First-principles data

When monoclinic GeIr2Se5 (space group P2/m) is calculated with r²SCAN+rVV10, the hull distance is 0.0 meV atom⁻¹, the cohesive energy is 4.55 eV per atom, the theoretical density is 8.29 g cm⁻³ and the ΔHf (incl. SOC) is -0.445 eV per atom.

We ran r²SCAN+rVV10 on Nb3MnP4 (space group P-6m2) and found that its enthalpy of formation is -0.98 eV per atom.

When monoclinic RuGe2 (space group C2/m) is calculated with r²SCAN, the occupation n_4d per Ru atom is 7.4, the occupied Ru 4d band centre relative to the VBM is -2.70 eV, the occupation n_4s per Ge atom is 1.4, the occupied Ge 4s band centre relative to the VBM is -8.71 eV, the occupation n_4p per Ge atom is 2.5 and the occupied Ge 4p band centre relative to the VBM is -4.01 eV.

We ran r²SCAN+rVV10 on hexagonal W3MoTe2Se6 (space group P-6m2) and found that its E(VB) − E(VB−1) is 1.11 eV.

We ran r²SCAN + spin-orbit coupling on holes in trigonal SrCd2As2 (space group P-3m1) (remark: The undoped crystal's own electrons and holes change the coefficient by 10 μV/K or more up to 10¹⁸ per cm³ at 900 K, and the second set's often at heavier doping and lower temperature too. Those values hang on the gap, and on giving electrons and holes the same relaxation time. r2SCAN usually makes a gap too narrow. HSE06 gives these bands a gap of 0.84 eV) and found that its S (300 K, doping 1e+18 cm⁻³) is 359 μV K⁻¹, its S (300 K, doping 1e+19 cm⁻³) is 201 μV K⁻¹, its S (300 K, doping 1e+20 cm⁻³) is 98 μV K⁻¹ and its S (300 K, doping 1e+21 cm⁻³) is 35 μV K⁻¹.

When Cs5Np2F12 (space group C2/m) is calculated with r²SCAN, the absolute value of the spin moment μS at the Np site (SOC included) is 2.90 Bohr magnetons and the total spin magnetic moment with spin-orbit coupling is 6.74 μB per formula unit.

We ran r²SCAN on rhombohedral NaBiHf2O6 (space group R3) (+1% uniaxial strain parallel to [11-20]) and found that its wavenumber of the lowest-lying optical phonon at the Brillouin zone centre (negative if imaginary) is 96.31 cm-1, its relative permittivity εr (electronic contribution, averaged over directions) is 4.609 and its long-wavelength index of refraction (isotropic average) is 2.147.

We ran r²SCAN+U on hexagonal AgNi2AuO4 (space group P-6m2) and found that its closest Ni–O contact distance is 1.98 angstrom, its closest Au–O contact distance is 2.01 angstrom and its closest Ag–O contact distance is 2.05 angstrom.

We ran r²SCAN on trigonal Rb3NaPu2O9 (space group P-3m1) and found that its electron effective mass is 4.20 m_0.

We ran r²SCAN on trigonal Sr3Cu2Cd2P4 (space group P-3m1) and found that its enthalpy of formation is -0.85 eV per atom.

When orthorhombic Ag3Ga5 (space group Pmm2) is calculated with r²SCAN, the DOS at the Fermi level is 0.31 per eV per atom.

When tetragonal Sc2ZrAg (space group P4/mmm) is calculated with r²SCAN, the ωp is 3.94 eV, the rms Fermi velocity ⟨v_F²⟩^(1/2) is 3.59 ×10⁵ m/s, the bulk resistivity × electron mean free path is 11.9 ×10⁻¹⁶ Ω m², the min. plasma freq. is 3.33 eV, the largest principal plasma frequency is 4.21 eV and the product of resistivity and electron mean free path along the most favourable axis is 10.6 ×10⁻¹⁶ Ω m².

We ran r²SCAN+rVV10 on amorphous La2O3-doped SiO2 (3.1 mol% La2O3) (remark: a learned potential made the glass; the cells have voids; this method failed its lab check; its conductivities tend to be low) and found that its harmonic (Allen-Feldman) thermal conductivity at 100 K is 0.423 W/(m K), its harmonic (Allen-Feldman) thermal conductivity at 150 K is 0.586 W/(m K), its harmonic (Allen-Feldman) thermal conductivity at 200 K is 0.701 W/(m K), its harmonic (Allen-Feldman) thermal conductivity at 250 K is 0.785 W/(m K), its harmonic (Allen-Feldman) thermal conductivity at 400 K is 0.936 W/(m K) and its harmonic (Allen-Feldman) thermal conductivity at 500 K is 0.991 W/(m K).

When β-Ba3Ge4 (space group P42/mnm) is calculated with r²SCAN, the C11 is 53.0 GPa, the C12 is 20.6 GPa, the C13 is 25.6 GPa, the C33 is 56.0 GPa, the C44 is 23.1 GPa and the C66 is 21.9 GPa.

When cubic Rb2NaMoCl6 (311) (space group Fm-3m) is calculated with r²SCAN+U+rVV10 (remark: perhaps lowered by a distortion), the specific surface energy is 0.40 J/m^2.

When a vacant Na site in monoclinic Na3Tm2InSe6 (space group C2/m) (4g (0, 0.33, 0), in the defect's most favourable growth limit) is calculated with r²SCAN+rVV10 with HSE06 band edges (remark: further charges may be stable), the formation energy (EF = Eg/2) is 0.31 eV.